{"formula": "Zn (0001) bonded to LaB₆ (111)", "xc": "r2SCAN+rVV10", "work of separation [J/m²]": 1.10, "work of adhesion (at most twice the metal's surface energy) [J/m²]": 1.10, "spacing [Å]": 2.32}
{"formula": "AlSnSbO₆", "sg": "P3̄1c", "xc": "r2SCAN", "strongest infrared line [cm-1]": 545, "strongest infrared line's intensity [km/mol]": 3019, "total infrared intensity [km/mol]": 7083, "highest polar longitudinal frequency [cm-1]": 785}
{"formula": "CrCo₂Ge", "sg": "P4/mmm", "case": "+0.8% biaxial strain in the (110) plane", "xc": "PBEsol", "net moment [μB/atom]": 1.00}
{"formula": "Ru₃Al₂B₂", "sg": "Cmmm", "xc": "r2SCAN", "phonon-limited resistivity at 300 K [μΩ cm]": 42.0}